Calculated properties

Li4Ca2MgSi2N6 (C2/m)
functional: DFT (r2SCAN)
phonon entropy S_ph(50 K): 6 J/(mol K)
phonon entropy S_ph(100 K): 32 J/(mol K)
phonon entropy S_ph(200 K): 117 J/(mol K)
phonon entropy S_ph(298 K): 206 J/(mol K)
phonon entropy S_ph(600 K): 417 J/(mol K)
phonon entropy S_ph(1000 K): 596 J/(mol K)